Simulation summary

Task: estimate the DFT (r2SCAN) result for Ba8Bi4O17 (P1).
Answer: C11 147 GPa, C12 73.3 GPa, C13 52.5 GPa, C22 138 GPa, C23 46.8 GPa and C33 99.7 GPa

Task: estimate the DFT (r2SCAN) result for K2PbO3 (Cmc21).
Answer: C44 22.0 GPa, C55 10.4 GPa and C66 15.0 GPa

Task: estimate the r2SCAN+rVV10 result for Sr2La4Bi3O2 (I4/mmm).
Answer: C11 102 GPa, C12 46.5 GPa, C13 30.8 GPa, C33 97.6 GPa, C44 28.7 GPa and C66 34.3 GPa

Task: estimate the r2SCAN+rVV10 result for MnIn2Se2S2 (C2).
Answer: C44 25.0 GPa, C55 8.4 GPa, C66 24.3 GPa, C15 -0.9 GPa, C25 -0.3 GPa and C35 0.6 GPa

Q: What does DFT (r2SCAN) give for HfTi2Ni3PdAs4 (Pm)?
A: The C44 is 67.3 GPa, the C55 is 54.8 GPa, the C66 is 78.2 GPa, the C15 is 2.7 GPa, the C25 is -0.3 GPa and the C35 is 5.3 GPa.

Q: What does DFT (r2SCAN) give for K2Pt(NO2)4Br2 (P21/c)?
A: The C11 is 34.3 GPa, the C12 is 7.0 GPa, the C13 is 12.5 GPa, the C22 is 33.2 GPa, the C23 is 13.5 GPa and the C33 is 37.4 GPa.

Task: estimate the DFT (r2SCAN) result for HfTa3Ni2 (Fmm2).
Answer: C11 339 GPa, C12 141 GPa, C13 128 GPa, C22 279 GPa, C23 217 GPa and C33 269 GPa

Task: estimate the r2SCAN+rVV10 result for In2HfF6 (P-3m1) (remark: elastically unstable).
Answer: C11 23.7 GPa, C12 26.5 GPa, C13 6.5 GPa, C33 17.9 GPa, C44 22.2 GPa and C14 -3.4 GPa

Task: estimate the DFT (r2SCAN) result for Ag2CrO4 (Pnma).
Answer: C44 5.1 GPa, C55 14.6 GPa and C66 6.5 GPa

Task: estimate the DFT (r2SCAN) result for CaAu (Cmcm).
Answer: C11 61.9 GPa, C12 40.3 GPa, C13 41.3 GPa, C22 81.3 GPa, C23 49.4 GPa and C33 81.2 GPa

Q: What does r2SCAN+U give for Co3O2F4 (P21/c)?
A: The C46 is -2.1 GPa.

Q: What does DFT (r2SCAN) give for Na4SnO4 (P-1)?
A: The C11 is 92.3 GPa, the C12 is 32.8 GPa, the C13 is 36.8 GPa, the C22 is 98.6 GPa, the C23 is 33.1 GPa and the C33 is 89.4 GPa.

Q: What does r2SCAN+rVV10 give for RbIn3S5 (P2/m)?
A: The C11 is 66.2 GPa, the C12 is 16.7 GPa, the C13 is 33.7 GPa, the C22 is 110 GPa, the C23 is 24.1 GPa and the C33 is 75.4 GPa.

Q: What does r2SCAN+U and HSE06 give for Sr3Co2NbO9 (C2)?
A: The C11 is 264 GPa, the C12 is 80.1 GPa, the C13 is 79.9 GPa, the C22 is 257 GPa, the C23 is 81.6 GPa and the C33 is 276 GPa.

Q: What does r2SCAN+U give for Sr5Fe4WO15 (C2/m)?
A: The C46 is -14.3 GPa.

Task: estimate the DFT (r2SCAN) result for matlockite-type EuOCl.
Answer: C11 156 GPa, C12 51.8 GPa, C13 53.5 GPa, C33 73.3 GPa, C44 36.2 GPa and C66 46.1 GPa

Task: estimate the DFT (r2SCAN) result for Ni6Sn2B (Fm-3m).
Answer: C11 253 GPa, C12 149 GPa and C44 53.3 GPa

Q: What does DFT (r2SCAN) give for Ca2NiSi3 (Fmmm)?
A: The C44 is 39.0 GPa, the C55 is 66.7 GPa and the C66 is 38.9 GPa.

As measured, MgF2 (P42/mnm) has a C11 of 137 GPa (tetragonal, single crystal, 298 K), a C12 of 87 GPa (tetragonal, single crystal, 298 K), a C13 of 61.5 GPa (tetragonal, single crystal, 298 K), a C33 of 199 GPa (tetragonal, single crystal, 298 K), a C44 of 56.4 GPa (tetragonal, single crystal, 298 K) and a C66 of 97.8 GPa (single crystal, 298 K, ultrasonic pulse).
Q: What does DFT (r2SCAN) give for sellaite (MgF2)?
A: The C11 is 144 GPa, the C12 is 95.2 GPa, the C13 is 65.2 GPa, the C33 is 208 GPa, the C44 is 56.6 GPa and the C66 is 102 GPa.

Q: What does DFT (r2SCAN) give for hcp Rh (P63/mmc)?
A: The C11 is 466 GPa, the C12 is 177 GPa, the C13 is 193 GPa, the C33 is 474 GPa and the C44 is 76.6 GPa.

Task: estimate the r2SCAN+rVV10 result for HgIn4Se3 (Pmn21) (remark: elastically unstable).
Answer: C11 49.9 GPa, C12 31.4 GPa, C13 25.2 GPa, C22 46.4 GPa, C23 32.8 GPa and C33 34.9 GPa

Task: estimate the DFT (r2SCAN) result for SrP7 (P21/c).
Answer: C11 62.3 GPa, C12 27.4 GPa, C13 27.5 GPa, C22 125 GPa, C23 20.6 GPa and C33 61.8 GPa

Task: estimate the DFT (r2SCAN) result for beta-Ba2TiO4.
Answer: C11 105 GPa, C12 44.4 GPa, C13 47.3 GPa, C22 140 GPa, C23 45.3 GPa and C33 113 GPa

Task: estimate the DFT (r2SCAN) result for Ba3Cu2O5 (Immm).
Answer: C11 150 GPa, C12 61.7 GPa, C13 62.1 GPa, C22 161 GPa, C23 73.4 GPa and C33 176 GPa

Q: What does DFT (r2SCAN) give for SrGa2O4 (P21/c)?
A: The C44 is 44.1 GPa, the C55 is 34.2 GPa, the C66 is 32.3 GPa, the C15 is -3.3 GPa, the C25 is -4.0 GPa and the C35 is -7.0 GPa.

Q: What does r2SCAN+U give for ZnV3O7 (P-1)?
A: The C45 is -9.3 GPa, the C46 is -3.4 GPa and the C56 is 6.0 GPa.

Task: estimate the DFT (r2SCAN) result for Sc4P3Se (Cmmm).
Answer: C11 189 GPa, C12 36.7 GPa, C13 73.7 GPa, C22 229 GPa, C23 36.8 GPa and C33 190 GPa

Q: What does DFT (r2SCAN) give for FeCoGe4 (I4/mcm)?
A: The C11 is 241 GPa, the C12 is 30.2 GPa, the C13 is 67.4 GPa, the C33 is 247 GPa, the C44 is 35.3 GPa and the C66 is 74.9 GPa.

Task: estimate the DFT (r2SCAN) result for Y2IrSi (P21/m).
Answer: C11 141 GPa, C12 90.6 GPa, C13 72.0 GPa, C22 128 GPa, C23 78.9 GPa and C33 125 GPa

Task: estimate the DFT (r2SCAN) result for YSc4Zr (Amm2).
Answer: C11 110 GPa, C12 26.7 GPa, C13 29.4 GPa, C22 109 GPa, C23 40.4 GPa and C33 104 GPa

Task: estimate the DFT (r2SCAN) result for Fe3CoP4 (Pm).
Answer: C46 -1.0 GPa

Q: What does DFT (r2SCAN) give for Rb2Li5B7O14 (Ama2)?
A: The C11 is 46.0 GPa, the C12 is 10.7 GPa, the C13 is 10.5 GPa, the C22 is 130 GPa, the C23 is 26.4 GPa and the C33 is 181 GPa.